Simulation summary

According to r²SCAN, NaBi2IrO6 [P2_1/c, No. 14] has a mean Bader charge (Na) of 0.88 e, a mean Bader charge (Bi) of 1.95 e, a mean Bader charge (Ir) of 1.98 e and a mean Bader charge (O) of -1.12 e.
At the r2SCAN+rVV10 shifted to the HSE06 gap level, Zn3BeTe4 [I-42m, No. 121] shows a refractive index at long wavelengths of 2.70, an electronic permittivity of 7.31, a refractive index at 589 nm of 2.93, a birefringence at long wavelengths of 0.009, a birefringence at 589 nm of 0.013 and a Abbe number of 9.6.